Calculated properties

When Ca2MgSbAs (Cmc21) is calculated with r2SCAN+rVV10, the E_hull is 11 meV atom⁻¹, the cohesive energy is 3.59 eV per atom, the density is 3.62 g/cm3 and the SOC-corrected formation energy is -1.166 eV per atom. When Tl2MgBrCl3 (Immm) is calculated with r2SCAN+rVV10, the E_hull is 73 meV atom⁻¹, the cohesive energy is 3.23 eV per atom, the density is 5.12 g/cm3 and the SOC-corrected formation energy is -1.467 eV per atom. When Na2EuO3 (C2/c) is calculated with r2SCAN, the E_hull is 11 meV atom⁻¹, the cohesive energy is 4.25 eV per atom and the density is 4.94 g/cm3. We ran r2SCAN+rVV10 on NaBaNbS4 (P21/c) and found that its E_hull is 0.0 meV atom⁻¹, its cohesive energy is 4.83 eV per atom and its density is 3.44 g/cm3.